Compound; Symmetry; Case; Functional; Remark; Result
tetragonal Fe5NiPt4; P4/mmm; under uniaxial strain of -1.5% in the [001] direction; HSE12s; -; calculated bandgap energy 0.00 eV
monoclinic ILaN2Pu; P21/m; -; r²SCAN; -; electron effective mass along [10−1] 25 m_e
ZnxMg1−xTiO3 (x = 0.75); R-3; random alloy; HSE; -; calculated bandgap energy 4.82 eV
LaCdIn2Al4; P4/mmm; +1.5% uniaxial strain along [110]; r²SCAN; -; "D(E) averaged from about 0.2 eV below to about 0.2 eV above EF 0.330 states/eV per atom; energy relative to the unstrained structure 0.661 meV per atom; axial stress under uniaxial loading (tensile positive) 0.582 GPa"
tetragonal Ag6S2Se; I4/mmm; -; PET-OMat-S (machine-learned potential); -; lowest zone-centre optic mode frequency (negative when imaginary) -49.63 cm-1
orthorhombic Te5Zr; Cmcm; electrons; r2SCAN + spin-orbit coupling; The undoped crystal's own electrons and holes change the coefficient by 10 μV/K or more up to 10¹⁹ per cm³ at 300 K, up to 10²⁰ at 600 K and up to 10²⁰ at 900 K, and the second set's often at heavier doping and lower temperature too. Those values hang on the gap, and on giving electrons and holes the same relaxation time. r2SCAN usually makes a gap too narrow. HSE06 gives these bands a gap of 0.07 eV; "maximum power factor divided by relaxation time at 600 K 130 ×10¹⁰ W/(m K² s); maximum power factor divided by relaxation time at 900 K 150 ×10¹⁰ W/(m K² s)"
rhombohedral HfLi3S8Sc3; R-3m; -; r²SCAN; -; "mean atoms-in-molecules (AIM) basin volume for Li 3.8 Å³; mean atoms-in-molecules (AIM) basin volume for Sc 10.0 Å³; mean atoms-in-molecules (AIM) basin volume for Hf 11.9 Å³; mean atoms-in-molecules (AIM) basin volume for S 29.3 Å³"
rhombohedral IrLa2O6Zn; R-3; -; r²SCAN; -; "magnitude of e²qQ/h at the Zn site 5.55 MHz; maximum zinc nuclear quadrupole resonance (NQR) frequency 1.64 MHz; O-site Vzz 9.31 ×10²¹ V/m²; η of the EFG at O 0.20; magnitude of e²qQ/h at the O site 5.76 MHz; maximum oxygen nuclear quadrupole resonance (NQR) frequency 1.72 MHz"
WRu2Be; Fm-3m; -; r²SCAN; -; "bare plasma frequency ωpl 2.61 eV; rms band velocity at the Fermi level 5.81 ×10⁵ m/s; ρ·λ 42.2 ×10⁻¹⁶ Ω m²"
monoclinic As3Ba3In2P; C2; pressure: 1 GPa; HSE; -; calculated bandgap energy 1.54 eV
rhombohedral CrInTe2; R3m; -; r2SCAN+rVV10; -; maximum spin moment within an atomic sphere 3.36 μB
tetragonal Ca2Ge4Ir3Ni; P-4m2; -; r²SCAN; -; "C11 158 GPa; C12 106 GPa; C13 127 GPa; C33 181 GPa; C44 45.1 GPa; C66 25.7 GPa"
trigonal NiO8Re2; P-3m1; (0001) in-plane biaxial strain of +3%; r2SCAN+rVV10; -; calculated bandgap energy 2.93 eV
tetragonal AlPd6Zr; P4/mmm; -; r²SCAN; -; incompressibility 183 GPa
rhombohedral CaCl3Na; R-3; -; r2SCAN+rVV10; -; "D_calc 2.18 g/cm3; decomposition energy ΔEd (compound minus competing phases) 12 meV per atom; atomisation energy per atom 3.99 eV/atom"
cubic LaNa3O3; Pm-3m; -; r²SCAN; -; incompressibility 79 GPa
tetragonal Ag9Ga2In; P4/mmm; -; r²SCAN; -; "4d-projected local density of states at the Fermi level per eV per silver atom 0.055; 5s-projected local density of states at the Fermi level per eV per indium atom 0.13; 5p-projected local density of states at the Fermi level per eV per indium atom 0.56; 4s-projected local density of states at the Fermi level per eV per gallium atom 0.12; 4p-projected local density of states at the Fermi level per eV per gallium atom 0.65"
Z-phase CrNTa; -; (100) in-plane biaxial strain of +1%; MACE-MPA-0 (machine-learned potential); -; "energy relative to the unstrained structure 2.987 meV per atom; ⟨σ∥⟩ (tension positive) 4.302 GPa"
rhombohedral AlAsBN; R3m; -; GGA-PBEsol; -; "elastic stiffness constant C33 349.0 GPa; elastic stiffness constant C44 70.75 GPa; polycrystalline Poisson's ratio ν (Hill average) 0.225; longitudinal wave speed cL in a polycrystal 8.272 km s⁻¹; transverse acoustic velocity vT in polycrystalline form 4.931 km s⁻¹; Debye temperature ΘD from the average sound velocity 702.1 K"
orthorhombic Ba2HfSe5Zn; Cmc21; -; r2SCAN+rVV10; -; "shear modulus G 24.0 GPa; Young modulus 61.1 GPa; Poisson's ratio (μ) 0.27; D_calc 6.10 g/cm3; bulk modulus 43.7 GPa; universal elastic anisotropy index 0.72"
CaYPt2Ga2; P-3m1; -; r²SCAN; -; worst-axis ρ0λ 19.8 ×10⁻¹⁶ Ω m²
orthorhombic AlGa2Ir3Rh3Sc3; Imm2; -; AM05; doubtful: it includes the strain energy of another functional's geometry; ΔH_mix relative to ScIrRhGa (F-43m) and ScIrRhAl (F-43m) -0.869 meV per atom
triclinic C24H32CdN4O14S2; P-1; -; r2SCAN+rVV10; -; incompressibility 19 GPa
SnAs; C2/m; -; r2SCAN+rVV10; -; "D_calc 5.76 g/cm3; decomposition energy ΔEd (compound minus competing phases) 11 meV per atom; atomisation energy per atom 3.35 eV/atom"